| Formula | Space group | Functional | Remark | Result |
|---|---|---|---|---|
| melt-quenched amorphous Nb₀.₆Ti₀.₁₉Hf₀.₁₃Zr₀.₀₈O₂.₃ | - | r2SCAN+rVV10 | a learned potential made the glass | density 5.048 g/cm³; Young's modulus 96.133 GPa; mean coordination of the cations 5.822; mean bond length 1.991 Å; formation energy -3.089 eV/atom |
| CaO3 | Aea2 | HSE06 | - | theoretical least direct gap 4.68 eV |